DFT results

formula  symmetry  system  method  result
trigonal TaNbCN  P3m1  (2,2) superlattice  MACE-MPA-0 (machine-learned potential)  average volume per atom 11 Å³ per atom
tetragonal Pb3IBrF4  I4mm  -  DD-r2SCANH with spin-orbit coupling  calculated bandgap 3.6 eV
WO2Se  P4/mmm  -  PET-OMat-S (machine-learned potential)  lowest zone-center optical phonon frequency (negative if imaginary) -188.5 cm-1
trigonal tricalcium diantimonide (Ca3Sb2)  P-3m1  -  r2SCAN, averaged at 300 K  average hole effective mass 0.46 m₀